* orthorhombic LaIrC2 [Amm2, #38]: DFT (r2SCAN) electric field gradient Vzz at La -6.52 ×10²¹ V/m², (Vxx − Vyy)/Vzz at the La site 0.01, absolute value of the nuclear quadrupole coupling constant of lanthanum 32.5 MHz, highest zero-field quadrupole resonance frequency of the La nuclei 6.96 MHz, electric field gradient Vzz at C -3.70 ×10²¹ V/m², (Vxx − Vyy)/Vzz at the C site 0.70
* trigonal CoIr2Si2 [P-3m1, #164]: MACE-MPA-0 (machine-learned potential) mean atomic volume 13.6 Å³ per atom
* rhombohedral GdKSe2 [R-3m, #166]: PBEsol+SOC magnetic moment per atom 1.74 μB per atom
* triclinic LiGeSe2 [P-1, #2]: DFT (r2SCAN) energy above the convex hull 0.0 meV per atom, E_coh per atom 3.37 eV atom⁻¹, volumetric mass density 4.14 g/cm^3; vs measured: LiGeSe2 (triclinic): density 4.255 g/cm³ (calculated from lattice parameters, X-ray)
* monoclinic VWSi2 [P2_1, #4]: DFT (r2SCAN) largest atom-resolved magnetic moment 0.57 Bohr magnetons, magnetization 0.00 T, absolute DOS spin polarization at EF 0.00 %, FM stabilisation energy against the most favourable competing order -11 meV per magnetic atom
* trigonal NiRh3Ga2(0001) surface [P-3m1, #164], Rh-terminated, with Ga beneath and, on the other side, Ga-terminated, with Rh beneath: DFT (r2SCAN) surface energy γ̄ (mean of top and bottom surfaces) 2.06 J/m², average isotropic surface stress (positive = tensile) 2.1 N/m
* rhombohedral Mg3MoO6 [R3, #146], calculated at 600 K: DFT (r2SCAN) lattice contribution to the thermal conductivity parallel to a 3.6 W/(m K), κ_lat (b axis) 3.6 W/(m K), κ_lat (c axis) 3.2 W/(m K)
* rhombohedral ordered Ga0.5Al0.5BN2 [R3m, #160], (0001)-plane biaxial strain: +0.5%: PET-OMAD-S (machine-learned potential) mean atomic volume 8.4 Å³ per atom
* trigonal ZrTi2Fe2Rh3Sn3 [P3m1, #156]: r2SCAN+DMFT at 600 K with a fixed double counting, paramagnetic PM-state E_gap (DMFT) 0.0 eV, largest single-axis instantaneous local moment from dynamical mean-field theory 1.87 Bohr magnetons, largest screened local moment along one axis from paramagnetic DMFT 0.98 Bohr magnetons
* tetragonal Sr2MgAg [P4/mmm, #123]: DFT (r2SCAN) energy width ΔE of the hyperbolic window 0.00 eV, average imaginary part of the interband relative permittivity (800–2500 nm) 17
* orthorhombic TlZnAlF6 [Imma, #74]: r2SCAN shifted to the HSE06 gap refractive index in the long-wavelength limit 1.55, high-frequency dielectric constant ε∞ 2.41, n(589 nm) 1.57, Δn (long-wavelength limit) 0.009, birefringence Δn at 589 nm 0.010, Vd 57
* tetragonal Ni2W(CN)8 [I4/mcm, #140], neutral Vac_{N}, μ_N at the N-rich limit: DFT (r2SCAN) E_f (unrelaxed) 5.44 eV, net magnetic moment change Δμ 1 Bohr magnetons